Calculated properties

According to DFT (r2SCAN), hexagonal Zr<sub>3</sub>V<sub>2</sub>Sn<sub>3</sub> in P6<sub>3</sub>/mcm has a net moment of 0.0 μB/atom.